Q: What does r2SCAN meta-GGA give for NaLaScNbO6 (C2/m)?
A: The volumetric mass density is 5.15 g/cc, the energy relative to the most stable decomposition products is -11 meV per atom and the cohesive energy per atom is 6.56 eV per atom.

Q: What does r2SCAN+rVV10 give for TlAgTe (P63/mmc)?
A: The volumetric mass density is 8.35 g/cc, the cohesive energy per atom is 2.90 eV per atom and the density of states at the Fermi level is 0.002 per eV per atom.

Task: estimate the DFT (PBE) result for KPtTl3 (Pm-3m).
Answer: volumetric mass density 8.48 g/cc, energy relative to the most stable decomposition products 54 meV per atom, cohesive energy per atom 2.53 eV per atom and density of states at the Fermi level 0.67 per eV per atom

Q: What does r2SCAN+rVV10 give for InSbF6 (R-3)?
A: The volumetric mass density is 4.76 g/cc, the energy relative to the most stable decomposition products is 250 meV per atom and the cohesive energy per atom is 3.77 eV per atom.

Q: What does r2SCAN meta-GGA give for U4BeBN2 (R3m)?
A: The volumetric mass density is 14.20 g/cc, the energy relative to the most stable decomposition products is 149 meV per atom, the cohesive energy per atom is 5.92 eV per atom and the density of states at the Fermi level is 1.12 per eV per atom.

Task: estimate the r2SCAN meta-GGA result for pyrochlore cadmium osmate.
Answer: volumetric mass density 8.99 g/cc, energy relative to the most stable decomposition products -87 meV per atom and cohesive energy per atom 4.72 eV per atom

Q: What does r2SCAN meta-GGA give for LiVF6 (C2/m)?
A: The volumetric mass density is 2.82 g/cc, the energy relative to the most stable decomposition products is -57 meV per atom and the cohesive energy per atom is 4.48 eV per atom.

Task: estimate the r2SCAN meta-GGA result for K4Nb4V2O17 (Cm).
Answer: volumetric mass density 3.78 g/cc, energy relative to the most stable decomposition products 52 meV per atom and cohesive energy per atom 5.89 eV per atom